Computed values

With r²SCAN, we obtain for Pb4Ge7C5 (No. 6) (5 GPa) a d_max from C to its first coordination shell of 2.009 Å and a ΔV/V0 of -8.473 %.